With DFT (PBEsol), we obtain for AlC₂Hf₄Si (space group P-6m2, No. 187) a cell volume V of 125.6 Å³, a number of formula units Z of 1 and a volume per atom of 15.70 Å³.
Calculations on chalcopyrite BeSiN2 (space group I-42d) with DFT (PBE) yield a cell volume V (Z = 4) of 135.6 Å³.
Calculations on AgAu(CN)₄ (silver tetracyanoaurate) (space group P2/c, No. 13) with r2SCAN meta-GGA yield a cell volume V (20 atoms) of 393.0 Å³.
With rVV10, we obtain for Hf₂SSeTe₄Zr (space group Cm, No. 8) a cell volume V (18 atoms) of 526.9 Å³ and a volume per atom of 29.27 Å³.
Calculations on B₂Be₅F₁₆ (space group P-4, No. 81) with r2SCAN meta-GGA yield a cell volume V (Z = 1) of 444.4 Å³ and a volume per atom of 19.32 Å³.
With r2SCAN+U+rVV10, we obtain for Cl₄MoZn (space group C2/m, No. 12) a cell volume V (24 atoms) of 597.4 Å³ and a volume per atom of 24.89 Å³.
Calculations on In₂Ni₄Tm (space group I4/mmm, No. 139) with r2SCAN meta-GGA yield a cell volume V (14 atoms) of 217.6 Å³.
With DFT (PBEsol), we obtain for Mg₄S₂SeTe (space group I-42m, No. 121) a cell volume V (16 atoms) of 413.4 Å³.
Calculations on PbGe₄O₉ (lead tetragermanate) (space group P-6c2, No. 188) with r2SCAN meta-GGA yield a cell volume V (Z = 2) of 387.0 Å³ and a volume per atom of 13.82 Å³.
With r2SCAN meta-GGA, we obtain for Fe₂GeLaP (space group I4mm, No. 107) a cell volume V of 173.5 Å³, a number of formula units Z of 2 and a volume per atom of 17.35 Å³.
With r2SCAN meta-GGA, we obtain for AsCe₂O₂ (space group P6₃/mmc, No. 194) a cell volume V (Z = 2) of 191.4 Å³.
With MACE-MPA-0 (machine-learned potential), we obtain for GeSiTa₂Ti₂ (space group P4mm, No. 99) a cell volume V of 94.12 Å³ and a number of formula units Z of 1.